compound & symmetry & theory & result \\
\hline
In$_{4}$CrCl$_{6}$ & P4/mnc & r2SCAN+U+rVV10 & distance to the convex hull 17 meV per atom; ρ 4.07 g/cm3 \\
Hg2TaBr5 & I4mm & r2SCAN+rVV10 & distance to the convex hull 111 meV per atom; energy of cohesion 2.83 eV per atom; ρ 6.22 g/cm3; formation energy with SOC -0.659 eV per atom \\